At the DFT (PBEsol) level, Au2In3Sn2 (I4mm) shows a conventional cell volume of 317.3 Å³ and a number of formula units Z of 2.
At the r2SCAN meta-GGA level, LaIr3Zn2 (P6/mmm) shows a unit cell volume of 104.4 Å³ and a number of formula units Z of 1.
According to DFT (PBEsol), PbCl2-type ZrSb2 has a cell volume of 281.2 Å³, a number of atoms in the cell of 12 and a volume per atom of 23.43 Å³.
At the r2SCAN meta-GGA level, TiNb4C4 (C2/m) shows a cell volume V (36 atoms) of 436.0 Å³.
At the r2SCAN meta-GGA level, L12 TiIr3 shows a conventional cell volume (4 atoms) of 57.32 Å³.
According to r2SCAN+D3(BJ), orthorhombic Bi2Se3 (Pnma) has a unit cell volume of 568.3 Å³ and a number of atoms in the cell of 20.
According to r2SCAN meta-GGA, Ir4GaAl2 (I4/mmm) has a unit-cell volume of 192.1 Å³ and a number of formula units Z of 2.
According to PET-OMat-S (machine-learned potential), CeIrSi (I4_1md) has a unit cell volume of 247.3 Å³, a number of formula units Z of 4 and a volume per atom of 20.61 Å³.
According to PET-OMAD-S (machine-learned potential), ScBi (P213) has a conventional cell volume of 196.5 Å³, a number of formula units Z of 4 and a volume per atom of 24.56 Å³.
According to PET-OMat-S (machine-learned potential), CaLaNi2Si4 (Amm2) has a unit cell volume (Z = 2) of 280.0 Å³.
At the MACE-MPA-0 (machine-learned potential) level, PdNi2P (Cmcm) shows a unit cell volume (Z = 4) of 195.0 Å³ and a volume per atom of 12.19 Å³.
According to EAM (force field), PtAg2Cu3 (Cm) has a volume of the conventional unit cell (Z = 2) of 170.4 Å³.